Crystal, Symmetry, Method, Remark, Result
cubic LuAu2In, No. 225, TM, -, volume of the unit cell 316.0 Å³; number of formula units Z 4
Cu4ScRh3(SO4)8, C2/m, HSE, -, conventional cell volume 1313 Å³; number of atoms in the cell 96
SrCaPd2Ga2, P-3m1, r²SCAN, -, cell volume 135.6 Å³; number of formula units Z 1
rhombohedral CuAuSn6, No. 148, SevenNet-0 (machine-learned potential), -, unit cell volume (hexagonal axes) 601.0 Å³; number of formula units Z 3
tetragonal TiNbAl6, No. 123, DFT-LDA, -, unit cell volume (Z = 1) 122.3 Å³
InTe, R3m, CHGNet 0.3.0+D3(BJ) (machine-learned potential), doubtful: it relaxed to a cell whose proportions differ from the given one's by over 8%, volume of the conventional unit cell (hexagonal axes) 419.8 Å³; number of formula units Z 6
tetragonal LaAu2ZnGe, No. 129, MACE-MPA-0 (machine-learned potential), -, unit cell volume 214.2 Å³; number of formula units Z 2
Ba2V2O7, P-1, r²SCAN, -, conventional cell volume 721.2 Å³; number of formula units Z 4